First-principles data

* ZrHfB4 (space group No. 191), superlattice with 2/2 periodicity: r²SCAN stiffness matrix element C33 449.8 GPa, stiffness matrix element C44 262.7 GPa, Poisson's ratio from the Hill-averaged bulk and shear moduli 0.129, longitudinal acoustic velocity (polycrystalline average) 8.197 km/s, polycrystalline transverse sound velocity 5.348 km/s, Debye temperature derived from elastic moduli 808.0 K
* BGO (Bi4Ge3O12): r²SCAN0 stiffness matrix element C33 123 GPa, stiffness matrix element C44 47.0 GPa, stiffness matrix element C66 47.0 GPa; vs lab value: C44 43.6 GPa (single crystal, 298 K)
* ZnMoTa2 (space group No. 123): GGA-PBEsol stiffness matrix element C33 271.7 GPa, stiffness matrix element C44 98.43 GPa, free-carrier plasma energy averaged over all directions 3.837 eV, in-plane Drude plasma frequency 3.793 eV, Drude plasma frequency for light polarized along c 3.925 eV, direction-averaged ρλ 18.26 10⁻¹⁶ Ω m²
* AuInS2 (space group P42/m): HSE stiffness matrix element C33 53.03 GPa, stiffness matrix element C44 3.03 GPa, Poisson's ratio from the Hill-averaged bulk and shear moduli 0.248, longitudinal acoustic velocity (polycrystalline average) 1.686 km/s, polycrystalline transverse sound velocity 0.975 km/s, Debye temperature derived from elastic moduli 99.52 K
* SnZr2S3Se3 (space group No. 156): rVV10 stiffness matrix element C33 40.40 GPa, stiffness matrix element C44 10.53 GPa, Poisson's ratio from the Hill-averaged bulk and shear moduli 0.250
* CaFeSi2O6 (space group C2/c): AM05 stiffness matrix element C33 181 GPa, stiffness matrix element C44 55.3 GPa, stiffness matrix element C66 59.7 GPa
* ZrSrO3 (space group No. 148): HSE stiffness matrix element C33 162.3 GPa, stiffness matrix element C44 48.82 GPa, Poisson's ratio from the Hill-averaged bulk and shear moduli 0.314, longitudinal acoustic velocity (polycrystalline average) 6.250 km/s, polycrystalline transverse sound velocity 3.258 km/s, Debye temperature derived from elastic moduli 440.3 K; vs lab value: ZrSrO3 (Pnma): Poisson's ratio 0.25
* bcc Fe (space group No. 229): r²SCAN+D4 stiffness matrix element C33 230 GPa, stiffness matrix element C44 101 GPa, stiffness matrix element C66 101 GPa; vs lab value: C44 116.5 GPa (bcc, single crystal, 298 K)
* W3Al2O12 (space group No. 60): DFT-LDA stiffness matrix element C33 123 GPa, stiffness matrix element C44 51.4 GPa, stiffness matrix element C66 27.3 GPa
* CdMg4O5 (space group No. 87): GGA-PBEsol stiffness matrix element C33 263.7 GPa, stiffness matrix element C44 111.0 GPa, Poisson's ratio from the Hill-averaged bulk and shear moduli 0.238, longitudinal acoustic velocity (polycrystalline average) 7.800 km/s, polycrystalline transverse sound velocity 4.572 km/s, Debye temperature derived from elastic moduli 695.9 K
* ZrCaSeO6 (space group No. 149), lattice fixed to that of CaZrTeO6: GGA-PBEsol stiffness matrix element C33 85.27 GPa, stiffness matrix element C44 28.36 GPa, Poisson's ratio from the Hill-averaged bulk and shear moduli 0.272, longitudinal acoustic velocity (polycrystalline average) 5.648 km/s, polycrystalline transverse sound velocity 3.159 km/s, Debye temperature derived from elastic moduli 437.9 K
* Co2RuW2Si4 (space group No. 156): r²SCAN stiffness matrix element C33 377.4 GPa, stiffness matrix element C44 84.30 GPa, Poisson's ratio from the Hill-averaged bulk and shear moduli 0.310, longitudinal acoustic velocity (polycrystalline average) 6.176 km/s, polycrystalline transverse sound velocity 3.240 km/s, Debye temperature derived from elastic moduli 443.5 K
* layered LiCoO2 (space group R-3m): GGA-PBEsol stiffness matrix element C33 224 GPa, stiffness matrix element C44 60.0 GPa, stiffness matrix element C66 128 GPa
* rock-salt RbBr (space group No. 225): BEEF-vdW stiffness matrix element C33 28.5 GPa, stiffness matrix element C44 4.1 GPa, stiffness matrix element C66 4.1 GPa; vs lab value: C44 3.8 GPa (cubic, single crystal, 300 K)
* LiGaO2 (space group Pna21): AM05 stiffness matrix element C33 150 GPa, stiffness matrix element C44 49.6 GPa, stiffness matrix element C66 51.2 GPa
* Nb2RuCu3 (space group P63/mmc): r²SCAN stiffness matrix element C33 317.8 GPa, stiffness matrix element C44 71.69 GPa, Poisson's ratio from the Hill-averaged bulk and shear moduli 0.363, longitudinal acoustic velocity (polycrystalline average) 5.485 km/s, polycrystalline transverse sound velocity 2.546 km/s, Debye temperature derived from elastic moduli 354.1 K